| Formula | Symmetry | Case | Functional | Remark | Result |
|---|---|---|---|---|---|
| chalcopyrite MgSnP2 (101) | - | top layer a half layer of P, then Mg, P and Sn | r²SCAN | - | height of occupied surface states above the valence-band maximum (VBM) 0.16 eV; depth of empty surface states below the conduction band minimum 0.43 eV; average surface stress (f_xx + f_yy)/2 (positive in tension) 2.1 N/m |
| Cu1 Er3 S7 Sn1 (10-10) | No. 173 | top layer a half layer of Cu, then S | r²SCAN | 4f levels left out | height of occupied surface states above the valence-band maximum (VBM) 0.21 eV; average surface stress (f_xx + f_yy)/2 (positive in tension) -0.2 N/m |